Calculated properties

[DFT (r2SCAN)] IrO₆SnSr [P-31c]: rate of change of the band gap with pressure = -7.3 meV/GPa, theoretical volume deformation potential of the band gap aV = 0.64 eV, theoretical change in the smallest direct energy gap per unit volumetric strain = 0.10 eV, logarithmic volume derivative of the magnetic moment = 0.06, K = 86.7 GPa
[DFT (r2SCAN)] Cu₃Sb₄Tb₃ [I-43d] (remark: 4f levels left out): rate of change of the band gap with pressure = -1.3 meV/GPa, theoretical volume deformation potential of the band gap aV = 0.11 eV, theoretical change in the smallest direct energy gap per unit volumetric strain = -0.64 eV, K = 83.8 GPa
[r²SCAN+rVV10] In₂Se₅Sn [P1]: rate of change of the band gap with pressure = -33.6 meV/GPa, theoretical volume deformation potential of the band gap aV = 0.52 eV, theoretical change in the smallest direct energy gap per unit volumetric strain = 0.52 eV, K = 15.5 GPa
[DFT (r2SCAN)] Ca₂LaO₆Sb [P2₁/c]: rate of change of the band gap with pressure = 24.1 meV/GPa, theoretical volume deformation potential of the band gap aV = -3.14 eV, theoretical change in the smallest direct energy gap per unit volumetric strain = -4.55 eV, K = 130 GPa
[DFT (r2SCAN)] Rh₂Sb₂ScV [Pmn2₁]: rate of change of the band gap with pressure = -1.8 meV/GPa, theoretical volume deformation potential of the band gap aV = 0.25 eV, theoretical change in the smallest direct energy gap per unit volumetric strain = -0.14 eV, K = 141 GPa
[DFT (r2SCAN)] Ba₃IrLaO₉Ru [P6₃mc]: rate of change of the band gap with pressure = -4.3 meV/GPa, theoretical volume deformation potential of the band gap aV = 0.49 eV, theoretical change in the smallest direct energy gap per unit volumetric strain = 0.60 eV, logarithmic volume derivative of the magnetic moment = 1.69, K = 116 GPa
[r²SCAN+rVV10] C₆H₄CuN₅ [P-1]: rate of change of the band gap with pressure = -14.2 meV/GPa, theoretical volume deformation potential of the band gap aV = 0.25 eV, theoretical change in the smallest direct energy gap per unit volumetric strain = 0.56 eV, K = 18.0 GPa
[r²SCAN+rVV10] C₁₄H₈Ag₂N₈ [P-1]: rate of change of the band gap with pressure = -100 meV/GPa, theoretical volume deformation potential of the band gap aV = 1.38 eV, theoretical change in the smallest direct energy gap per unit volumetric strain = 1.33 eV, K = 13.8 GPa
[r²SCAN+rVV10] C10H10Br2Cu2N2 [P-1]: rate of change of the band gap with pressure = 7.9 meV/GPa, theoretical volume deformation potential of the band gap aV = -0.13 eV, theoretical change in the smallest direct energy gap per unit volumetric strain = -0.21 eV, K = 16.3 GPa
[r²SCAN+rVV10] C11H18N2Sn [P-1]: rate of change of the band gap with pressure = -71.7 meV/GPa, theoretical volume deformation potential of the band gap aV = 0.85 eV, theoretical change in the smallest direct energy gap per unit volumetric strain = 0.85 eV, K = 11.9 GPa
[r²SCAN+rVV10] BaMnSe₄Si [P2₁/m]: rate of change of the band gap with pressure = 22.7 meV/GPa, theoretical volume deformation potential of the band gap aV = -0.79 eV, theoretical change in the smallest direct energy gap per unit volumetric strain = -0.26 eV, logarithmic volume derivative of the magnetic moment = 0.07, K = 34.8 GPa
[r²SCAN+rVV10] SiTe₂ [I-42d]: rate of change of the band gap with pressure = -189 meV/GPa, theoretical volume deformation potential of the band gap aV = 3.77 eV, K = 20.0 GPa
[r²SCAN+U] KVHBP2O9 [P-1]: rate of change of the band gap with pressure = 15.9 meV/GPa, theoretical volume deformation potential of the band gap aV = -1.03 eV, theoretical change in the smallest direct energy gap per unit volumetric strain = -1.01 eV, logarithmic volume derivative of the magnetic moment = 0.03, K = 64.7 GPa
[r²SCAN+rVV10] C₅H₁₀N₂O₂ [P2₁/c]: rate of change of the band gap with pressure = -55.4 meV/GPa, theoretical volume deformation potential of the band gap aV = 0.82 eV, theoretical change in the smallest direct energy gap per unit volumetric strain = 0.75 eV, K = 14.7 GPa
[r²SCAN+U] CaO₁₂Sr₃V₄ [P2/m]: rate of change of the band gap with pressure = -23.9 meV/GPa, theoretical volume deformation potential of the band gap aV = 4.24 eV, logarithmic volume derivative of the magnetic moment = 0.67, K = 178 GPa
[DFT (r2SCAN)] F₃₀SeSr₇Y₆ [R-3]: rate of change of the band gap with pressure = 44.7 meV/GPa, theoretical volume deformation potential of the band gap aV = -4.18 eV, theoretical change in the smallest direct energy gap per unit volumetric strain = -4.18 eV, K = 93.6 GPa
[r²SCAN+rVV10] AlBa₃Bi₃ [Cmce]: rate of change of the band gap with pressure = -40.2 meV/GPa, theoretical volume deformation potential of the band gap aV = 1.25 eV, theoretical change in the smallest direct energy gap per unit volumetric strain = 1.25 eV, K = 31.2 GPa
[r²SCAN+rVV10] In₃Se₄Y [R-3m]: rate of change of the band gap with pressure = -109 meV/GPa, theoretical volume deformation potential of the band gap aV = 4.91 eV, theoretical change in the smallest direct energy gap per unit volumetric strain = -0.20 eV, K = 44.9 GPa
[DFT (r2SCAN)] Ca₂O₆RuY [Pc]: rate of change of the band gap with pressure = -4.8 meV/GPa, theoretical volume deformation potential of the band gap aV = 0.69 eV, theoretical change in the smallest direct energy gap per unit volumetric strain = 0.71 eV, logarithmic volume derivative of the magnetic moment = 0.09, K = 143 GPa
[r²SCAN+rVV10] C₉H₉BN₆O₃ [P6₃/m]: rate of change of the band gap with pressure = -116 meV/GPa, theoretical volume deformation potential of the band gap aV = 1.76 eV, theoretical change in the smallest direct energy gap per unit volumetric strain = 1.76 eV, K = 15.2 GPa
[DFT (r2SCAN)] BiGa₂S₄ [P4/nnc]: rate of change of the band gap with pressure = -13.6 meV/GPa, theoretical volume deformation potential of the band gap aV = 0.32 eV, theoretical change in the smallest direct energy gap per unit volumetric strain = 0.31 eV, K = 23.2 GPa
[DFT (r2SCAN)] F₉Ga₂In₃ [R-3c]: rate of change of the band gap with pressure = -82.0 meV/GPa, theoretical volume deformation potential of the band gap aV = 1.14 eV, theoretical change in the smallest direct energy gap per unit volumetric strain = 1.48 eV, K = 13.9 GPa
[r²SCAN+U] CrO₈V₃Zn₂ [R-3]: rate of change of the band gap with pressure = -8.7 meV/GPa, theoretical volume deformation potential of the band gap aV = 1.66 eV, theoretical change in the smallest direct energy gap per unit volumetric strain = 1.40 eV, logarithmic volume derivative of the magnetic moment = 0.21, K = 192 GPa
[DFT (r2SCAN)] CaO2 [Pna21]: rate of change of the band gap with pressure = 24.5 meV/GPa, theoretical volume deformation potential of the band gap aV = -2.48 eV, theoretical change in the smallest direct energy gap per unit volumetric strain = -2.40 eV, K = 101 GPa